r²SCAN gives SrMnSbF (P4/nmm) a vibrational entropy (50 K) of 16.8 J/(mol K), a vibrational entropy (100 K) of 50.8 J/(mol K), a vibrational entropy (200 K) of 105.6 J/(mol K), a vibrational entropy (298 K) of 142.4 J/(mol K), a vibrational entropy (600 K) of 210.0 J/(mol K) and a vibrational entropy (1000 K) of 260.8 J/(mol K).
r²SCAN gives RbH2Cl3 (C2/c) a vibrational entropy (50 K) of 50.4 J/(mol K), a vibrational entropy (100 K) of 102.6 J/(mol K), a vibrational entropy (200 K) of 166.8 J/(mol K), a vibrational entropy (298 K) of 210.0 J/(mol K), a vibrational entropy (600 K) of 294.6 J/(mol K) and a vibrational entropy (1000 K) of 363.6 J/(mol K).